Computed values

compound; space group; theory; result
IrCu; P4/mmm; PBE; "cell volume 26.86 Å³; number of formula units Z 1; volume per atom 13.43 Å³"
cesium lithium sulfate; F-43m, No. 216; HSE06; "cell volume 476.3 Å³; number of formula units Z 4"
MgSe2Zn; Pmc21, No. 26; r2SCAN+rVV10; "cell volume 193.9 Å³; number of formula units Z 2"
GaSb; Cmc21; LDA; "cell volume 222.1 Å³; number of formula units Z 4; volume per atom 27.76 Å³"
Han purple; Fmmm, No. 69; r²SCAN; "cell volume (Z = 8) 1233 Å³; volume per atom 15.41 Å³"
HfMoPtTi; F-43m, No. 216; r²SCAN; "cell volume 265.6 Å³; number of formula units Z 4; volume per atom 16.60 Å³"
BaCa2; I4/mmm, No. 139; r²SCAN; cell volume (Z = 2) 304.0 Å³
cesium auride; Fm-3m, No. 225; PBE; "cell volume 410.3 Å³; number of formula units Z 4"
Ca3F8Mg; Immm, No. 71; TM; cell volume (24 atoms) 348.9 Å³
Ni3Sn; I4/mmm, No. 139; r²SCAN; "cell volume 100.5 Å³; number of atoms in the cell 8"
CGe4Si3; Pm, No. 6; LDA; "cell volume (Z = 1) 145.7 Å³; volume per atom 18.21 Å³"
C14H12F12I2N2; P-1; r2SCAN+D3(BJ); "cell volume (Z = 1) 493.8 Å³; volume per atom 11.76 Å³"
Zn3BeS2Te2; Pm; r²SCAN; cell volume (8 atoms) 179.8 Å³
Ag2BrF; P4/nmm, No. 129; PET-MAD-S 1.6 (machine-learned potential); cell volume (Z = 2) 159.6 Å³
ZrVC2; P4/mmm; LDA; "cell volume 42.28 Å³; number of formula units Z 1"
CaGd2H6; I4/mmm, No. 139; r²SCAN; cell volume (18 atoms) 225.5 Å³